Simulation summary

When orthorhombic Cr4GaN3 [Cmcm] is calculated with DFT-r2SCAN, the net magnetic moment is 0.00 μB per formula unit.
When monoclinic BiLa2S5 [P2_1/m] is calculated with r2SCAN+rVV10, the net magnetic moment is 0.00 μB per formula unit.
When tetragonal perovskite O3PbV is calculated with PW91, the net magnetic moment is 0.00 μB per formula unit.
We ran PBE+U on rhombohedral CuF3Ni [R-3c] and found that its net magnetic moment is 0.00 μB per formula unit.